[r2SCAN+rVV10 with HSE06 band edges] P63mc ZnS(10-10) [4H polytype] on Pm-3m KMgH3(100): barrier height for holes going from ZnS to KMgH3 = -0.23 eV, barrier height for electrons going from KMgH3 to ZnS = -0.40 eV